DFT results

1. Zn-La-Co-Al compound ZnLaCoAl2 (P4/mmm): HSE06 hybrid DFT calculated band gap 0.00 eV